DFT results

At the r2SCAN+U level, CoSn₂F₁₁ [Ibam, No. 72] shows a spacing between the uppermost valence band and the next one of like spin of 0.00 eV. According to r2SCAN+rVV10, Tl₃BiPu₂Se₆ [C2/m, No. 12] has a spacing between the uppermost valence band and the next one of like spin of 0.01 eV. According to r2SCAN+U, CrSnSbO₆ [P4₂nm, No. 102] has a spacing between the uppermost valence band and the next one of like spin of 0.00 eV. At the r2SCAN meta-GGA level, Cu2CmO4 [I41/a] shows a spacing between the uppermost valence band and the next one of like spin of 0.35 eV. At the r2SCAN meta-GGA level, Bi₅Os₂O₁₂ [C2/m, No. 12] shows a spacing between the uppermost valence band and the next one of like spin of 0.23 eV. According to r2SCAN+U, CaFeV(P2O7)2 [P1] has a spacing between the uppermost valence band and the next one of like spin of 1.92 eV and a depth of the opposite-spin valence-band top below the VBM of 0.80 eV. According to r2SCAN+U+rVV10, KScVCl₆ [P3̄1c, No. 163] has a spacing between the uppermost valence band and the next one of like spin of 0.00 eV and a depth of the opposite-spin valence-band top below the VBM of 2.39 eV. According to r2SCAN+rVV10, SrGdCuTeS₂ [Cmcm, No. 63] has a spacing between the uppermost valence band and the next one of like spin of 0.15 eV.